First-principles data

DFT (LDA) predicts that CaZnGe (calcium zinc germanide) in No. 194 has a conventional cell volume of 120.8 Å³, a number of atoms in the cell of 6 and a volume per atom of 20.13 Å³. DFT-r2SCAN gives TiRu2Ge (titanium ruthenium germanide) in No. 225 a cell volume (16 atoms) of 220.3 Å³ and a volume per atom of 13.77 Å³.